First-principles data

With r²SCAN, we obtain for triclinic SrMgSn(PO4)2 (No. 2) an electron effective mass at 5° from the a axis of 0.88 mₑ, a conduction-band effective mass at 8° to the b direction of 8.7 mₑ and an electron effective mass at 7° from the normal to the ab plane of 28 mₑ.